Calculated properties

PBE run on sodium yttrium bromide (Na₃YBr₆) in C2/m finished: total magnetic moment = 0.00 μB per formula unit
PBE0 run on MgHg2S3 in Imm2 finished: magnetic moment = 0.00 μB/formula unit
r²SCAN run on SrGa₂GeN₄ in Pca2₁ finished: total magnetic moment per formula unit = 0.00 μB
r2SCAN+rVV10 run on Li₃AgGe in P6̄m2 finished: net moment per formula unit = 0.00 μB
r²SCAN run on CaMn2GeN4 in Cmmm finished: total magnetic moment = 0.00 μB per formula unit
PBE0 run on NaZnNb₃O₉ in Cc finished: magnetic moment = 0.00 μB per formula unit
r2SCAN+rVV10 run on Ba₄As₂Te in Pnma finished: net moment per formula unit = 0.00 μB
r²SCAN run on BaSrYCu4O8 in Amm2 finished: magnetic moment per formula unit = 0.00 μB